| compound | symmetry | functional | result |
|---|---|---|---|
| Ba2Ge4SnZn3 | P-4m2 | r2SCAN | partial DOS of Ba 5d states at EF per eV and Ba atom 0.14; partial DOS of Zn 3d states at EF per eV and Zn atom 0.007; partial DOS of Sn 5s states at EF per eV and Sn atom 0.091; partial DOS of Sn 5p states at EF per eV and Sn atom 0.23; partial DOS of Ge 4s states at EF per eV and Ge atom 0.041; partial DOS of Ge 4p states at EF per eV and Ge atom 0.24 |
| Mg3MnPd4 | P4/mmm | r2SCAN | density ρ 7.41 g/cm3 |